CrCo7 (P-6m2)
functional: MACE-MPA-0 (machine-learned potential)
shear modulus (Hill average): 101.3 GPa
Young's modulus (Hill average): 260.2 GPa
elastic constant C11: 347.1 GPa
elastic constant C12: 146.2 GPa
elastic constant C13: 104.2 GPa
elastic constant C33: 404.5 GPa

Ba3SnO4 (Pmm2)
functional: SevenNet-0 (machine-learned potential)
remark: doubtful: it relaxed to a cell whose proportions differ from the given one's by over 8%
shear modulus (Hill average): 23.15 GPa
Young's modulus (Hill average): 61.35 GPa
Poisson's ratio (Hill average): 0.325
longitudinal speed of sound in a polycrystal: 3.849 km/s
transverse speed of sound in a polycrystal: 1.959 km/s
elastic Debye temperature: 239.0 K

Mn6Co5Ge (Cmmm)
functional: PET-OMat-S (machine-learned potential)
shear modulus (Hill average): 70.39 GPa
Young's modulus (Hill average): 179.4 GPa
Poisson's ratio (Hill average): 0.275
longitudinal speed of sound in a polycrystal: 5.346 km/s
transverse speed of sound in a polycrystal: 2.980 km/s
elastic Debye temperature: 429.5 K

BaSr3Pd (I4mm)
functional: PET-MAD-S 1.6 (machine-learned potential)
shear modulus (Hill average): 9.20 GPa
Young's modulus (Hill average): 22.71 GPa
elastic constant C11: 30.21 GPa
elastic constant C12: 8.28 GPa
elastic constant C13: 6.99 GPa
elastic constant C33: 24.06 GPa

NbTiN (P31m)
functional: MACE-MPA-0 (machine-learned potential)
shear modulus (Hill average): 97.34 GPa
Young's modulus (Hill average): 256.8 GPa
elastic constant C11: 385.0 GPa
elastic constant C12: 162.6 GPa
elastic constant C13: 167.1 GPa
elastic constant C33: 366.0 GPa

Pd2AlPb (P21/c)
functional: PET-MAD-S 1.6 (machine-learned potential)
shear modulus (Hill average): 31.80 GPa
Young's modulus (Hill average): 86.04 GPa
Poisson's ratio (Hill average): 0.353
longitudinal speed of sound in a polycrystal: 3.725 km/s
transverse speed of sound in a polycrystal: 1.775 km/s
elastic Debye temperature: 225.2 K

CaInAsSe (R3m)
functional: DFT-r2SCAN
shear modulus (Hill average): 6.75 GPa
Young's modulus (Hill average): 19.23 GPa
elastic constant C11: 66.19 GPa
elastic constant C12: 31.72 GPa
elastic constant C13: 28.59 GPa

Ag2CdSiSe2Te2 (C2)
functional: PBEsol0
shear modulus (Hill average): 16.48 GPa
Young's modulus (Hill average): 44.71 GPa
highest zone-centre vibration of the computed cell: 413.1 cm⁻¹
Poisson's ratio (Hill average): 0.356
longitudinal speed of sound in a polycrystal: 3.563 km/s
transverse speed of sound in a polycrystal: 1.684 km/s